With r²SCAN, we obtain for tetragonal Ruddlesden-Popper Hf2Sr3O7 an electron Fröhlich coupling constant of 3.31, an electron polaron binding energy of 189 meV, a polaron effective mass m*p (electron) of 1.6 mₑ, a hole polaron coupling constant (Froehlich alpha) of 5.35, a binding energy E_pol of a hole polaron of 315 meV and an average longitudinal optical (LO) phonon energy of 54 meV.
Calculations on matlockite-type SrClF (P4/nmm) with r²SCAN yield an electron Fröhlich coupling constant of 3.55, an electron polaron binding energy of 133 meV, a polaron effective mass m*p (electron) of 1.3 mₑ, a hole polaron coupling constant (Froehlich alpha) of 9.52 and an average longitudinal optical (LO) phonon energy of 36 meV.